Computed values

| compound | space group | theory | result |
|---|---|---|---|
| ordered Sn0.1Si0.4Ge0.5 | I-4 | r2SCAN | conventional cell volume (20 atoms) 450.9 Å³; volume per atom 22.55 Å³ |
| Cd6S5Te | R3 | HSE06 | volume of the unit cell (hexagonal axes, Z = 3) 971.9 Å³ |
| LuPd3B | Pm-3m | r2SCAN | unit cell volume (Z = 1) 76.96 Å³; volume per atom 15.39 Å³ |
| CdGaPS | R3m | r2SCAN | cell volume V (hexagonal axes) 270.0 Å³; number of atoms in the cell 12; volume per atom 22.50 Å³ |
| Li2AgSb | F-43m | PET-OMAD-S (machine-learned potential) | unit cell volume (16 atoms) 281.0 Å³ |
| A15 Nb3Te | - | HSE06 | unit cell volume (Z = 2) 143.5 Å³ |
| Mg6Rh3Sn | P4/mmm | PBEsol | unit-cell volume (10 atoms) 173.7 Å³ |
| ZnCN2 | R3m | r²SCAN+rVV10 | volume of the conventional unit cell (hexagonal axes, Z = 3) 145.0 Å³ |
| Rb2ZnI3Cl | Immm | r2SCAN | cell volume 530.1 Å³; number of formula units Z 2 |
| Ti3Fe4SiTe2 | P3m1 | r²SCAN+rVV10 | conventional cell volume 143.6 Å³; number of formula units Z 1 |
| TiVGe2Si2 | F222 | PET-MAD-S 1.6 (machine-learned potential) | cell volume V 338.2 Å³; number of atoms in the cell 24 |
| Li2FeAlO4 | Pc | r²SCAN+U | cell volume 169.3 Å³; number of formula units Z 2; volume per atom 10.58 Å³ |
| BaCo2In9 | P6/mmm | r2SCAN | unit cell volume (12 atoms) 281.9 Å³ |
| ZrTa5C5 | C2/m | r2SCAN | volume of the unit cell 269.3 Å³; number of atoms in the cell 22; volume per atom 12.24 Å³ |
| CoGa2S4 | P-3m1 | rVV10 | conventional cell volume (Z = 1) 137.8 Å³ |
| Sc3Zn2In | P4/mmm | PBEsol | cell volume V (Z = 1) 115.0 Å³; volume per atom 19.17 Å³ |
| Co2RhNi2Al5 | Amm2 | PET-OMat-S (machine-learned potential) | volume of the unit cell (Z = 2) 244.4 Å³ |
| ordered MnAs1.5P2.5 | P1 | SevenNet-l3i5 (machine-learned potential) | unit cell volume (10 atoms) 161.7 Å³ |
| TaC | P63/mmc | r2SCAN | unit cell volume 90.88 Å³; number of formula units Z 4 |
| Hf2ZrSnSe7S | Cm | r²SCAN+rVV10 | conventional cell volume 622.6 Å³; number of formula units Z 2 |
| HfAgNiAl | P63mc | PBEsol | unit-cell volume (8 atoms) 127.3 Å³; volume per atom 15.91 Å³ |
| CaScP | P4/nmm | OFR2 | volume of the unit cell 129.5 Å³; number of atoms in the cell 6 |
| Zr6Co22Al | Fm-3m | r2SCAN | conventional cell volume 1528 Å³; number of atoms in the cell 116 |
| cubic perovskite SrNbO3 | Pm-3m | PBEsol | unit cell volume 66.37 Å³; number of atoms in the cell 5; volume per atom 13.27 Å³ |